Calculated properties

S₃SnSr (space group P6₃mc) by r2SCAN => volume of the conventional unit cell 260.1 Å³, number of atoms in the cell 10, volume per atom 26.01 Å³
AsO₄₈Sr₂₄W₇ (space group P1̄) by r2SCANh => volume of the conventional unit cell 1127 Å³, number of atoms in the cell 80
Br₆CrCs₂ (space group Fm3̄m) by r2SCAN+U+rVV10 => volume of the conventional unit cell 1174 Å³, number of formula units Z 4
ordered Sc₀.₅Ga₀.₅N (space group P4/mmm) by PBE => volume of the conventional unit cell 43.59 Å³, number of atoms in the cell 4
ordered MgSiP₀.₅SbAs₀.₅ (space group C2) by r2SCAN+rVV10 => volume of the conventional unit cell (16 atoms) 409.4 Å³
Au₄LiZr (space group F4̄3m) by PBEsol => volume of the conventional unit cell (24 atoms) 447.7 Å³, volume per atom 18.65 Å³
Ag₃F₆MnNO₃ (space group P1) by r2SCAN => volume of the conventional unit cell 186.9 Å³, number of atoms in the cell 14
GaPSr₄ (space group Cmmm) by r2SCAN => volume of the conventional unit cell 506.6 Å³, number of atoms in the cell 12